DFT results

1. In3Sc2YSe6 in C2/m, substitutional nitrogen impurity at the selenium site, site 8j at 0.24 0.17 0.21: DD-RSH-CAM transition level above valence band (0/-1) 0.00 eV, transition level below conduction band (0/-1) 0.76 eV
2. delafossite InAgO2 in R-3m, substitutional fluorine impurity at the oxygen site: HSE (remark: further charges may be stable) transition level above valence band (+1/0) 1.56 eV, transition level below conduction band (+1/0) 0.06 eV
3. BiCa2SrN in P4/mmm, substitutional lanthanum impurity at the strontium site: HSE transition level above valence band (+1/0) 0.83 eV, transition level below conduction band (+1/0) 0.00 eV
4. Mg2SeO3F2 in Pnma, fluorine-on-oxygen antisite, site 4c at 0.16 0.25 0.1: HSE transition level above valence band (+1/0) 2.52 eV, transition level below conduction band (+1/0) 4.29 eV, transition level above valence band (0/-1) 4.27 eV, transition level below conduction band (0/-1) 2.54 eV
5. Cd2HgS3 in Cmc21, vacancy on the cadmium sublattice: r²SCAN+rVV10 with HSE06 band edges transition level above valence band (0/-2) 0.79 eV, transition level below conduction band (0/-2) 0.82 eV
6. monoclinic ZrO2 in P21/c, complex of a substitutional chlorine impurity at the oxygen site and a vacancy on the oxygen sublattice: HSE transition level above valence band (0/-1) 5.00 eV, transition level below conduction band (0/-1) 0.21 eV, transition level above valence band (-1/-2) 5.14 eV, transition level below conduction band (-1/-2) 0.07 eV
7. Cu2SrGeSe4 in Ama2, substitutional nitrogen impurity at the selenium site, site 4b at 0.25 0.05 0.25: DD-RSH-CAM (remark: further charges may be stable) transition level above valence band (0/-1) 1.06 eV, transition level below conduction band (0/-1) 1.18 eV
8. Sb4Se3S3 in P21/m, S vacancy, site 2e at 0.06 0.25 0.88: HSE (remark: further charges may be stable) transition level above valence band (+2/-2) 1.19 eV, transition level below conduction band (+2/-2) 0.38 eV
9. ZnPdF6 in R-3, Li on Zn's site: DD-RSH-CAM (remark: further charges may be stable) transition level above valence band (0/-1) 2.20 eV, transition level below conduction band (0/-1) 4.51 eV
10. tetragonal PbTeO3, vacancy on the oxygen sublattice, site 4a at 0.12 0.48 0.6: DD-RSH-CAM transition level above valence band (+2/0) 2.82 eV, transition level below conduction band (+2/0) 1.77 eV, transition level above valence band (0/-2) 3.56 eV, transition level below conduction band (0/-2) 1.03 eV
11. ordered Hg0.5Zn0.5Se in I-42d, substitutional neodymium impurity at the mercury site: HSE (remark: 4f levels left out) transition level above valence band (+1/0) 1.00 eV, transition level below conduction band (+1/0) 0.00 eV
12. Sn2ZnBeAs4 in I-4, substitutional aluminum impurity at the zinc site: r²SCAN with HSE06 band edges transition level above valence band (+1/0) 1.14 eV, transition level below conduction band (+1/0) 0.01 eV